Calculated properties

* low cristobalite (O2Si), applied [001]–[110] shear of +1.5%: rSCAN electron band mass 0.53 m0; vs experimental value: O2Si (amorphous): electron mass = 0.5 m_e (film, tunnelling effective mass, thermally grown thin oxide, Fowler-Nordheim tunnelling)